r²SCAN predicts that MgPt2Ag (space group I4/mmm) has a permittivity at 633 nm (ε1) of -8.4 and a permittivity at 633 nm (ε2) of 15.
r²SCAN gives AgSi2P3 (space group Cm, no. 8) a volume of 19.4 Å³/atom.
r2SCAN+rVV10 predicts that ZrSeSBr2 (space group P-1, no. 2) has an energy above hull of 11 meV/atom, a cohesive energy of 4.28 eV/atom and a density of 4.40 g/cm³.
SevenNet-0 (machine-learned potential) gives NbCu3 (space group Pm-3m, no. 221) a lowest optical phonon at the zone centre (negative if imaginary) of 138.2 cm⁻¹.
r2SCAN+rVV10 predicts that Na2BiAsTe4 (space group P2/m) has a mean Bader basin volume (Na) of 10.3 Å³, a mean Bader basin volume (Bi) of 25.8 Å³, a mean Bader basin volume (As) of 20.7 Å³ and a mean Bader basin volume (Te) of 44.0 Å³.
r²SCAN gives Ca2GeS3 (space group Immm) a mean electron effective mass of 0.21 m_e.
r²SCAN gives K2ZnPu3O12 (space group P-1, no. 2) an effective density of valence states at 300 K of 8.4e+20 per cm³, a distance to the next valence band of its spin of 0.60 eV and a distance to the valence top of the other spin of 0.69 eV.
r²SCAN gives Nb4CoSi(001) (space group P4/mcc, no. 124) (4 Nb termination above CoSi) a work function of 4.14 eV.
r2SCAN+rVV10 predicts that a neutral W vacancy in WMoSe4 (space group P-6m2) (W-rich) has a unrelaxed formation energy of 5.59 eV and a change of net moment of 0.0 μB.
r²SCAN gives CaMgCuAl (space group C2/m) a field gradient Vzz (Al) of 1.68 ×10²¹ V/m², a field gradient's asymmetry (Al) of 0.93, a quadrupole coupling size (Al) of 5.94 MHz and a highest NQR line (Al) of 1.59 MHz.
HSE06 predicts that Rh2Th2O7 (space group Fd-3m, no. 227) has a theoretical least direct gap of 3.24 eV and a theoretical band gap with spin-orbit coupling of 2.76 eV.
BEEF-vdW predicts that NbAgGe2 (space group P4/nmm) has a formation energy of -0.08 eV/atom.
r²SCAN gives Ba2SrMg2 (space group Cmmm, no. 65) a states at the Fermi level of 0.90 per eV per atom.
r2SCAN+rVV10 predicts that amorphous HfO2–Ta2O5 (82.4 mol% HfO2, 17.6 mol% Ta2O5) (remark: a learned potential made the glass) has a Cahill-Pohl minimum thermal conductivity at 300 K of 0.87 W/(m K), a Cahill-Pohl minimum thermal conductivity at high temperature of 0.95 W/(m K), a longitudinal speed of sound of 4.57 km/s and a transverse speed of sound of 2.39 km/s.
r2SCAN+rVV10 predicts that AgN2Br (space group Amm2, no. 38) has an energy above hull of 98 meV/atom, a cohesive energy of 3.70 eV/atom and a density of 3.68 g/cm³.
r2SCAN shifted to the HSE06 gap predicts that CaGe2S4 (space group Pnma, no. 62) has a refractive index at 589 nm (along a) of 2.66, a refractive index at 589 nm (along b) of 2.71 and a refractive index at 589 nm (along c) of 2.81.